Simulation summary

Ir₂ZnAl in I4/mmm was studied in r2SCAN, where its volume of the unit cell equals 107.5 Å³ and its number of atoms in the cell equals 8.
Within r²SCAN+rVV10, Mo₂WO₉ in Cmmm is found to have a volume of the unit cell of 355.8 Å³ and a number of formula units Z of 2.